VTa2C in P63/mmc | r2SCAN | volume of the conventional unit cell: 112.9 Å³ | number of atoms in the cell: 8
IrSmSi3 in I4mm | r2SCAN | conventional cell volume: 174.1 Å³ | number of formula units Z: 2